DFT results

With r²SCAN, we obtain for Niᵢ in ScTaN₂ in P6₃/mmc a binding energy of one added Ni atom of -7.05 eV, a volume that one added Ni atom takes up of 13.6 Å³ and a change of the cell's net moment with one Ni atom added of 0.00 μB.